Computed values

- Sc6Sn2O (Fm-3m): PBEsol unit-cell volume 694.5 Å³, number of formula units Z 4
- CdGeNSb (P3m1, trigonal): PBE unit-cell volume 91.66 Å³, number of formula units Z 1
- BeCuPt6 (Fm-3m, cubic): r2SCAN unit-cell volume 453.8 Å³, number of atoms in the cell 32
- Sn6MgLa (P4/mmm, tetragonal): r2SCAN unit-cell volume (8 atoms) 212.3 Å³